Crystal & Symmetry & Case & Method & Calculated bandgap [eV] \\
\hline
RbSCN & Pnma & - & HSE06 & 5.19 \\
Nb6MnMg & Pm-3 & -0.8% uniaxial strain along [111] & HSE06 & 0.00 \\